* ZnAl (R-3m, #166): r²SCAN abs. cross section per particle volume (small sphere in water, 400–700 nm) 3.6 μm²/μm³, abs. cross section per particle volume (small sphere in water, 700–1350 nm) 1.3 μm²/μm³